DFT results

Crystal	Symmetry	System	Theory	Remark	Workfunction [eV]
Sr2Pd2Al intermetallic	No. 43	(100) slab, terminated by Sr over Pd	r2SCAN meta-GGA	-	2.70
eta-Cu2In	P63/mmc	(21-31) surface, ending in Cu over In	r2SCAN meta-GGA	-	4.41
Ru3PtAl4 intermetallic	No. 166	(11-20) slab, slab thickness = 6.3 Å	GGA-PBEsol	-	4.84
BaYAg2 intermetallic	No. 123	(110) slab, slab thickness = 10.6 Å	r2SCAN meta-GGA	-	2.65
Ca2MnAl3 intermetallic	No. 212	(210) slab	r2SCAN meta-GGA	-	3.37
Nb7P4 (niobium phosphide)	No. 12	(31-3) slab, terminated by NbP over P	r2SCAN meta-GGA	-	4.11
NbGaSi (niobium gallium silicide)	No. 43	(010) slab	r2SCAN meta-GGA	-	3.76
YRh4B4	P42/nmc	(101) surface, ending in B over half a plane of Y and Rh	r2SCAN meta-GGA	-	3.73
Ti3Te4 (titanium telluride)	-	(110) thin film, thickness ~7 Å, S replacing the outermost Te atoms	TASK	doubtful	4.35
FeCo2Ge2	Pmma	(101) surface, ending in half a plane of Ge over Ge and Co	r2SCAN meta-GGA	-	4.73
Ca2Mo2C3 (calcium molybdenum carbide)	No. 12	(10-1) slab	GGA-PBEsol	-	3.43
C15 HfFe2(111) slab	No. 227	terminated by half a plane of Hf over Fe	r2SCAN meta-GGA	-	3.88
KAu3Cd2	Cmcm	(111) surface	r2SCAN meta-GGA	-	3.40
UBN(100) slab	No. 63	slab thickness = 7.1 Å	r2SCAN meta-GGA	-	3.30
Hf4PdC3 (hafnium palladium carbide)	No. 166	(01-18) slab	r2SCAN meta-GGA	-	3.74
CaGdMg2	Fm-3m	(110) surface	r²SCAN+rVV10	-	3.41